* tetragonal copper mercury oxide Cu₂HgO₄ (I4₁/a, No. 88), C substitutional on O: r2SCAN with HSE06 band edges (remark: further charges may be stable) ZPL position for electron capture by a center of charge +2 0.89 eV, Franck–Condon relaxation energy on electron trapping by the +2 charge state 0.32 eV, peak photon energy emitted if electron capture by the +2 charge state is radiative 0.57 eV, emission bandwidth at 300 K for electron capture by a center of charge +2 0.32 eV
* orthorhombic strontium nickel oxide SrNi₂O₄ (Pbcm, No. 57): a learned potential, on a structure that the potential relaxed and DFT didn't volume of the MLFF-optimized structure without DFT optimization 10.84 Å³ per atom, E_f (MLIP energy and geometry, not DFT-relaxed) -1.607 eV per atom, MLIP energy above competing phases (MLIP-relaxed structure, no DFT relaxation) 137 meV/atom
* monoclinic mercury(I) tungstate (Hg₂WO₄) (C2/c, No. 15): r²SCAN εs 16
* Rh4PdGa5 (P4/mmm), (101) surface, 11.6 Å film: LDA average DOS within approximately ±0.2 eV of the Fermi level 0.468 states/eV per atom
* K2CaSnTe4 (I-42m): r2SCAN + spin-orbit coupling valence-band ΔSO 0.47 eV, spin-splitting energy ΔE (VB) 15 meV, conduction-band spin splitting Δc 0.00 meV
* monoclinic C₂H₂F₃KO₄S (P2₁/c, No. 14): r2SCAN+rVV10 electron effective mass m* (in-plane) 0.83 m_e, DOS effective mass md* of the conduction band 0.82 m_e, conduction band effective density of states Nc at 300 K 1.9e+19 per cm³, energy difference between the first and second conduction bands 0.76 eV, valence-band hole effective mass 17 m_e, effective mass of holes within the layers 11 m_e
* cubic SrS (100)/cubic BN (110): r2SCAN+rVV10 with HSE06 band edges valence band offset (SrS relative to BN) 2.56 eV, conduction band offset (SrS relative to BN) 0.181 eV
* cubic cesium silver chromium iodide Cs₂AgCrI₆ (Fm-3m, No. 225): r2SCAN + spin-orbit coupling orbital moment of Cr for c-axis magnetisation 0.051 Bohr magnetons, local orbital moment on Cr for spin quantisation along the a axis 0.048 Bohr magnetons
* La2Zr3Zn2 (R3m): vdW-DF-cx (remark: doubtful: it includes the strain energy of another functional's geometry) E_form -0.1 eV per atom
* hexagonal intermetallic Ti₂IrPdAl₂ (P-6m2, No. 187): r²SCAN mean atoms-in-molecules (AIM) basin volume for Ti 10.6 Å3, mean atoms-in-molecules (AIM) basin volume for Ir 29.6 Å3, mean atoms-in-molecules (AIM) basin volume for Pd 24.3 Å3, mean atoms-in-molecules (AIM) basin volume for Al 7.6 Å3
* a-(SiO₂)₀.₈₂₃(TiO₂)₀.₁₃₅(Al₂O₃)₀.₀₄₂: r2SCAN+rVV10 (remark: a learned potential made the glass) mean Born effective charge of aluminum 2.68 e, mean Born effective charge of oxygen -1.70 e, mean Born effective charge of silicon 3.32 e, mean Born effective charge of titanium 3.81 e
* Ra(H2PO2)2 (Ccce): r2SCAN+rVV10 mean atomic volume 14 Å³ per atom
* tetragonal copper tin arsenide CuSnAs₂ (I-42d, No. 122): r²SCAN C11 76.2 GPa, C12 66.5 GPa, C13 60.6 GPa, C33 85.0 GPa, C44 22.1 GPa, C66 28.7 GPa
* orthorhombic lanthanum silver oxide LaAgO₃ (Pbcm, No. 57): r2SCAN + spin-orbit coupling (remark: The undoped crystal's own electrons and holes change the coefficient by 10 μV/K or more up to 10¹⁸ per cm³ at 900 K, and the second set's often at heavier doping and lower temperature too. Those values hang on the gap, and on giving electrons and holes the same relaxation time. r2SCAN usually makes a gap too narrow) relaxation-time-normalized electrical conductivity of the undoped crystal at 900 K 0.0012 ×10¹⁸ per Ω m s
* (100)-oriented monoclinic lanthanum gallium antimonide La₄GaSb surface (C2/c, No. 15), 8.2 Å slab: HSE06 (remark: doubtful: it includes the strain energy of another functional's geometry) E_surf 1.0 J/m²
* trigonal CaMg₂As₂ (0001)/hexagonal CaAgAs (10-10): r2SCAN+rVV10 with HSE06 band edges valence band offset (CaMg₂As₂ relative to CaAgAs) -0.797 eV, conduction band offset (CaMg₂As₂ relative to CaAgAs) 0.943 eV
* C18H12 (P21/c): r2SCAN+rVV10 conduction-band effective mass 3.70 m_e
* monoclinic lutetium orthoniobate (LuNbO₄) (C2/m, No. 12), electrons: r2SCAN + spin-orbit coupling maximum S²σ/τ at 300 K 5.7 ×10¹⁰ W/(m K² s), maximum S²σ/τ at 600 K 14 ×10¹⁰ W/(m K² s), maximum S²σ/τ at 900 K 19 ×10¹⁰ W/(m K² s)
* tetragonal Ag₂MgSiO₄ (I-4, No. 82), pressure: 8 GPa: HSE06 a 4.895 Å, lattice parameter c 8.179 Å, mass density 5.628 g/cm³, nearest-neighbor distance averaged over all atoms 1.835 Å, min. Mg–1NN distance 1.905 Å, longest Mg bond length in the first coordination shell 1.905 Å
* orthorhombic CsMnPO₃F₃ (C222₁, No. 20): HSE06 maximum magnitude of the atomic-sphere moment μ(Mn) 3.24 Bohr magnetons
* tetragonal intermetallic RhPt₂Au (P4mm, No. 99): r²SCAN NN Rh–Pt separation 2.71 Å, first-neighbor distance r(Au–Au) 2.79 Å, first-neighbor distance r(Pt–Pt) 2.79 Å
* orthorhombic intermetallic Ir₄CuPd₃ (Fmm2, No. 42): BEEF-vdW average DOS within approximately ±0.2 eV of the Fermi level 1.316 states/eV per atom
* K2Te (Fm-3m): LAK E_form -1.2 eV per atom
* monoclinic MgGeO₃ (110) grown on cubic C (111): r2SCAN+rVV10 smallest cross-interface atomic separation 1.40 Å